Formula & Space group & Method & Remark & Result \\
\hline
BaCaNb$_2$O$_6$ & P4/mmm & PET-MAD-S 1.6 (machine-learned potential) & - & unit cell volume 132.6 Å³; number of atoms in the cell 10 \\
Ba$_3$ZrTi$_2$O$_9$ & P4mm & PBEsol & - & unit cell volume 200.0 Å³; number of atoms in the cell 15 \\
Mg$_2$HgO$_3$ & P$\bar{3}$m1 & PBEsol & - & unit cell volume (Z = 1) 65.67 Å³; volume per atom 10.95 Å³ \\
LiCu$_2$Ge & Fm$\bar{3}$m & PBEsol & - & unit cell volume (Z = 4) 196.1 Å³ \\
LaPt$_2$GeAs & Pmm2 & PBEsol & - & unit cell volume 191.7 Å³; number of formula units Z 2 \\
InGaZnO$_4$ & R3m & PET-OMat-S (machine-learned potential) & - & unit cell volume (hexagonal axes, 21 atoms) 255.7 Å³ \\
BaLi$_2$Ga & R$\bar{3}$m & vdW-DF-C09 & - & unit cell volume (hexagonal axes, 12 atoms) 313.8 Å³; volume per atom 26.15 Å³ \\
Mg2CdZnO4 & P3m1 & MACE-MPA-0 (machine-learned potential) & - & unit cell volume 106.8 Å³; number of atoms in the cell 8; volume per atom 13.35 Å³ \\
NaTbO$_2$ & R$\bar{3}$m & r²SCAN & - & unit cell volume (hexagonal axes) 167.3 Å³; number of formula units Z 3 \\
TaIrCo$_2$ & P4/mmm & MS2 & - & unit cell volume (Z = 1) 50.67 Å³ \\
V4Fe4Co & I4/mmm & PBEsol & doubtful: it relaxed to a cell whose proportions differ from the given one's by over 8% & unit cell volume 201.7 Å³; number of atoms in the cell 18; volume per atom 11.21 Å³ \\
rutile-type SiO$_2$ & - & rev-vdW-DF2 & - & unit cell volume 47.68 Å³; number of atoms in the cell 6 \\
CdAu$_2$Zn & P4/mmm & r²SCAN & - & unit cell volume (4 atoms) 69.18 Å³ \\
CuAl$_2$S$_4$ & R3m & PBE+D3(BJ) & - & unit cell volume (hexagonal axes) 385.9 Å³; number of atoms in the cell 21 \\
β-Ga2Se3 & Cc & r²SCAN & - & unit cell volume 505.0 Å³; number of atoms in the cell 20 \\
epsilon-Fe & - & MEAM (force field) & - & unit cell volume (2 atoms) 23.52 Å³ \\
Ag$_6$CdGe & P4/mmm & PET-OMat-S (machine-learned potential) & - & unit cell volume 146.0 Å³; number of atoms in the cell 8 \\
GaAlTe$_2$ & P6$_3$mc & r2SCAN+rVV10 & - & unit cell volume 246.4 Å³; number of atoms in the cell 8 \\
Ni$_2$MgSb & Fm$\bar{3}$m & MACE-MPA-0 (machine-learned potential) & - & unit cell volume 238.1 Å³; number of formula units Z 4 \\
HfNI & P4/nmm & MACE-MPA-0+D3(BJ) (machine-learned potential) & - & unit cell volume 130.5 Å³; number of formula units Z 2 \\
Ca$_2$CuAu & Cmmm & LDA & - & unit cell volume 169.3 Å³; number of formula units Z 2 \\
MgLaGa$_2$ & P4/mmm & optPBE-vdW & - & unit cell volume 95.51 Å³; number of formula units Z 1 \\
In$_3$GaS$_4$ & P3m1 & PBE+D3(BJ) & - & unit cell volume 199.7 Å³; number of formula units Z 1 \\
K2NaH2F & Cm & PET-MAD-S 1.6 (machine-learned potential) & - & unit cell volume 440.7 Å³; number of formula units Z 4 \\